When the rubidium magnesium titanium bromide Rb3MgTiBr9 (P6_322) is calculated with an independent-particle absorption spectrum (r2SCAN, shifted to HSE06's gap), the computed height of the onset of absorption above the band gap is 0.14 eV, the birefringence at 589 nm is 0.018 and the refractive index at 589 nm is 2.02.